First-principles data

At the r2SCAN level, OsSeS (P21/c) shows a mean Bader basin volume (Os) of 16.0 Å³, a mean Bader basin volume (Se) of 18.5 Å³ and a mean Bader basin volume (S) of 16.6 Å³.

At the r2SCAN level, In2CuY (I4/mmm) shows a mean Bader basin volume (Y) of 16.1 Å³, a mean Bader basin volume (Cu) of 17.8 Å³ and a mean Bader basin volume (In) of 25.8 Å³.

According to r2SCAN+rVV10, Pb6SeS5 (C2/m) has a mean Bader basin volume (Pb) of 24.6 Å³, a mean Bader basin volume (Se) of 31.3 Å³ and a mean Bader basin volume (S) of 28.3 Å³.

At the r2SCAN level, In4RhNiSc2 (Amm2) shows a mean Bader basin volume (Sc) of 12.8 Å³, a mean Bader basin volume (Ni) of 18.0 Å³, a mean Bader basin volume (Rh) of 23.2 Å³ and a mean Bader basin volume (In) of 22.5 Å³.

At the r2SCAN+rVV10 level, MgKAsTe3 (P21/m) shows a mean Bader basin volume (K) of 23.0 Å³, a mean Bader basin volume (Mg) of 7.2 Å³, a mean Bader basin volume (As) of 21.4 Å³ and a mean Bader basin volume (Te) of 47.8 Å³.

At the r2SCAN+U level, CrGeIrO6 (P42nm) shows a mean Bader basin volume (Cr) of 7.3 Å³, a mean Bader basin volume (Ge) of 6.2 Å³, a mean Bader basin volume (Ir) of 11.3 Å³ and a mean Bader basin volume (O) of 10.8 Å³.

According to r2SCAN, RuZr3 (Cmcm) has a mean Bader basin volume (Zr) of 19.3 Å³ and a mean Bader basin volume (Ru) of 25.9 Å³.

At the r2SCAN level, Hf2YB6 (P6/mmm) shows a mean Bader basin volume (Y) of 12.0 Å³, a mean Bader basin volume (Hf) of 12.2 Å³ and a mean Bader basin volume (B) of 9.8 Å³.

According to r2SCAN, Zn3Rh2Ca (P6/mmm) has a mean Bader basin volume (Ca) of 13.7 Å³, a mean Bader basin volume (Rh) of 21.0 Å³ and a mean Bader basin volume (Zn) of 15.2 Å³.

At the r2SCAN level, ZnMn3 (P4/mmm) shows a mean Bader basin volume (Mn) of 14.1 Å³ and a mean Bader basin volume (Zn) of 15.6 Å³.

According to r2SCAN, ScBa2O3Br (P4/nmm) has a mean Bader basin volume (Ba) of 24.0 Å³, a mean Bader basin volume (Sc) of 9.0 Å³, a mean Bader basin volume (O) of 15.3 Å³ and a mean Bader basin volume (Br) of 35.0 Å³.

At the r2SCAN level, Cu2HgO4 (I41/amd) shows a mean Bader basin volume (Cu) of 9.3 Å³, a mean Bader basin volume (Hg) of 19.9 Å³ and a mean Bader basin volume (O) of 12.2 Å³.

At the r2SCAN level, Ga2CrTi3C2 (P3m1) shows a mean Bader basin volume (Ti) of 9.5 Å³, a mean Bader basin volume (Cr) of 10.2 Å³, a mean Bader basin volume (Ga) of 20.6 Å³ and a mean Bader basin volume (C) of 12.2 Å³.

At the r2SCAN level, Zn3RuNb2 (P63/mmc) shows a mean Bader basin volume (Nb) of 15.9 Å³, a mean Bader basin volume (Ru) of 18.4 Å³ and a mean Bader basin volume (Zn) of 13.1 Å³.

At the r2SCAN level, BiK3F8 (C2/c) shows a mean Bader basin volume (K) of 19.5 Å³, a mean Bader basin volume (Bi) of 10.8 Å³ and a mean Bader basin volume (F) of 15.4 Å³.

At the r2SCAN level, PbCd(SeO3)2 (R-3) shows a mean Bader basin volume (Pb) of 22.8 Å³, a mean Bader basin volume (Cd) of 14.4 Å³, a mean Bader basin volume (Se) of 13.2 Å³ and a mean Bader basin volume (O) of 15.1 Å³.